First-principles data

Q: What does r²SCAN give for cubic CoIrCuSi in F-43m?
A: The volume of the conventional unit cell (Z = 4) is 191.2 Å³.

Task: estimate the LDA result for ScNi5 in F-43m.
Answer: conventional cell volume 276.8 Å³ and number of atoms in the cell 24

Task: estimate the r²SCAN result for Si-III.
Answer: volume of the conventional unit cell 293.1 Å³ and number of atoms in the cell 16

Q: What does r²SCAN give for SrAuN in P4/nmm?
A: The cell volume (Z = 2) is 114.4 Å³ and the volume per atom is 19.07 Å³.

Q: What does PBEsol give for MgCuAl4O8 in F-43m?
A: The cell volume V (56 atoms) is 531.8 Å³ and the volume per atom is 9.497 Å³.

Task: estimate the r2SCAN+U result for tetragonal Rb$_{3}$Mn$_{2}$F$_{7}$ in I4/mmm.
Answer: unit cell volume (Z = 2) 401.3 Å³

Task: estimate the r²SCAN result for monoclinic SrInO$_{2}$(NO$_{2}$) in P2$_{1}$/c.
Answer: unit cell volume (Z = 8) 775.0 Å³ and volume per atom 13.84 Å³

Q: What does r²SCAN give for orthorhombic Ba$_{3}$CaTe$_{2}$Se$_{2}$ in Cmmm?
A: The unit cell volume is 607.6 Å³ and the number of formula units Z is 2.

Q: What does r²SCAN give for orthorhombic Pd$_{3}$P in Pnma?
A: The volume of the unit cell (16 atoms) is 234.4 Å³.

Task: estimate the CHGNet 0.3.0 (machine-learned potential) result for B20 FeSi.
Answer: unit-cell volume 87.44 Å³, number of formula units Z 4 and volume per atom 10.93 Å³

Q: What does PET-OMAD-S (machine-learned potential) give for ScInS2 in R3m?
A: The cell volume V (hexagonal axes, Z = 3) is 258.3 Å³.

Task: estimate the r²SCAN result for cubic PtAu$_{3}$Al$_{8}$ in Pm-3m.
Answer: volume of the conventional unit cell 215.0 Å³ and number of formula units Z 1

Q: What does r²SCAN give for orthorhombic ScRhO$_{3}$ in Ibca?
A: The unit cell volume (80 atoms) is 911.2 Å³.

Q: What does r²SCAN give for triclinic Lu$_{5}$MgAl$_{5}$SiO$_{18}$ in P-1?
A: The cell volume V is 580.2 Å³ and the number of formula units Z is 2.

Task: estimate the r²SCAN result for orthorhombic MoMn$_{5}$Co$_{6}$ in Immm.
Answer: unit-cell volume 288.0 Å³ and number of formula units Z 2

Q: What does SevenNet-0 (machine-learned potential) give for rhombohedral HgPb$_{2}$Sn$_{2}$Te$_{5}$ in R3m?
A: The unit cell volume (hexagonal axes) is 992.5 Å³ and the number of atoms in the cell is 30.